Calculations on CsKNa2Se2 (P4mm) with r²SCAN+rVV10 yield a unit cell volume of 185.6 Å³ and a number of formula units Z of 1.
With r2SCAN meta-GGA, we obtain for SrZnHgAl2 (Cmcm) a volume of the conventional unit cell (20 atoms) of 436.4 Å³.
With r2SCAN meta-GGA, we obtain for K2BiPb3 (R-3m) a unit cell volume (hexagonal axes, Z = 3) of 640.1 Å³.
Calculations on Ag3AsO4 (P-43n) with DFT (PBEsol) yield a unit-cell volume (Z = 2) of 226.4 Å³.
Calculations on La9Ta2PoO21 (P1) with r²SCANh yield a volume of the conventional unit cell (66 atoms) of 1011 Å³.
Calculations on SrAl2Si2 (P-3m1) with DFT (PBE) yield a unit cell volume of 114.0 Å³, a number of formula units Z of 1 and a volume per atom of 22.79 Å³.
Calculations on SbSBr (C2/m) with DFT-LDA yield a unit cell volume of 302.9 Å³ and a number of atoms in the cell of 12.
With SevenNet-l3i5 (machine-learned potential), we obtain for Li2Cd2PAs (R3m) a volume of the unit cell (hexagonal axes) of 365.8 Å³ and a number of formula units Z of 3.